monoclinic BeF<sub>3</sub>H<sub>4</sub>N (P2<sub>1</sub>/c) was studied in BSE on r2SCAN, where its linear dichroism of the Be K edge equals 3.5 Mb and its depth of the Be K edge's first peak under the conduction band by the Bethe-Salpeter equation equals 0.0 eV.